Computed values

formula, symmetry, case, theory, remark, result
KCu2Se2, I4/mmm, -, r2SCAN, -, interband imaginary permittivity ε″ at 3 eV 0.39; interband imaginary permittivity ε″ at 5 eV 6.8
monoclinic Tl₂PaBr₆, "P2₁/c, monoclinic", -, r2SCAN+rVV10, -, volume per atom 34.7 Å³/atom
tetragonal Mo₂NiB₂, -, -, r2SCAN, -, mean imaginary dielectric constant ε₂ due to interband transitions at wavelengths of 800 to 2500 nm 41
monoclinic SrYAgSe₃, "C2/m, monoclinic", -, r2SCAN + spin-orbit coupling, -, r²SCAN bandgap including SOC 1.03 eV
tetragonal CdCu₂ZnO₄, "P4̄2m, tetragonal", -, MACE-MPA-0 (machine-learned potential), -, Hill shear modulus 28.24 GPa; polycrystalline Young's modulus (Hill) 76.84 GPa; frequency of the highest optical mode at Γ in the computed cell 489.5 cm-1; Voigt-Reuss-Hill Poisson ratio ν_VRH 0.361; aggregate compressional wave velocity V_P 4.520 km s⁻¹; transverse sound velocity v_t of the polycrystalline aggregate 2.111 km s⁻¹
tetragonal BaAgTeF, "P4/nmm, tetragonal", vanadium-for-Ag substitution, r2SCAN+rVV10 with HSE06 band edges, -, zero-phonon energy for hole capture at a centre of charge 0 1.40 eV; Franck–Condon relaxation energy on hole trapping by the 0 charge state 0.31 eV; mean phonon energy E_ph for capture of a hole by the 0 charge state 14 meV; lower-bound estimate of the Huang–Rhys parameter S for hole trapping in charge state 0 23.0; classical activation energy for non-radiative capture of a hole by the defect with charge 0 0.96 eV; PL peak position for radiative hole capture by the 0 charge state 1.09 eV
NaAc2PtO6, P21/c, -, r2SCAN, -, NN Pt–O separation 1.98 Å; NN Na–O separation 2.23 Å; NN Ac–O separation 2.52 Å
tetragonal Sn₂Si₅C, "I4̄, tetragonal", "(001) biaxial strain, ε = +2.4%", GFN1-xTB (tight binding), -, strain-induced change in total energy 8.678 meV/atom; direction-averaged in-plane stress σ_ip (positive for tension) 2.803 GPa
amorphous Zr60Ta34Si6, -, -, r2SCAN, a learned potential made the glass, dens. 9.299 g/cm3; average number of nearest neighbors per atom 12.313; average distance between bonded atoms 3.112 Å; energy of formation 0.056 eV atom⁻¹
monoclinic Bi₃ScSe₆, "P2₁/m, monoclinic", -, r2SCAN+rVV10, -, E above hull 85 meV/atom; atomisation energy per atom 3.54 eV atom⁻¹; crystallographic density D_x 6.95 g/cm3; DFT+SOC formation energy -0.665 eV atom⁻¹
Ba2Ca(BO3)2, R-3m, -, r2SCAN, -, number of electrons in occupied 5p states per Ba atom 5.9; VBM-referenced center of mass of the occupied Ba 5p partial DOS -10.96 eV; number of electrons in occupied 2p states per B atom 1.1; VBM-referenced center of mass of the occupied B 2p partial DOS -4.01 eV; number of electrons in occupied 2p states per O atom 5.2; VBM-referenced center of mass of the occupied O 2p partial DOS -2.34 eV
hexagonal Sc₃IrIn₂Al₃, "P6̄2m, hexagonal", -, r2SCAN, -, modulus of elasticity in shear 59.7 GPa; Young modulus 148 GPa; transverse contraction ratio 0.24; crystallographic density D_x 6.04 g/cm3; bulk modulus 92.5 GPa; universal elastic anisotropy index 0.24
Ba2Te7O16, P2, -, HSE06, -, total magnetic moment per atom 0.00 Bohr magnetons per atom
Ra2LaPtO6, Fm-3m, -, r2SCAN, -, "absorption cross section per particle volume (C_abs/V) for a small sphere immersed in water, 400 to 700 nm 2.1 μm²/μm³; absorption cross section per particle volume (C_abs/V) for a small sphere immersed in water, 700 to 1350 nm 4.7 μm²/μm³"
orthorhombic CaIn₆Bi, "Cmmm, orthorhombic", -, r2SCAN, -, PDOS(E_F) of calcium 3d orbitals per eV per atom of Ca 0.38; PDOS(E_F) of indium 5s orbitals per eV per atom of In 0.12; PDOS(E_F) of indium 5p orbitals per eV per atom of In 0.38; PDOS(E_F) of bismuth 6s orbitals per eV per atom of Bi 0.063; PDOS(E_F) of bismuth 6p orbitals per eV per atom of Bi 0.40
(110) tetragonal La₂AsTe surface, "P4/mmm, tetragonal", 15.6 Å thick layer, r2SCAN, doubtful, DOS near E_F (about ±0.2 eV) 0.426 states/eV per atom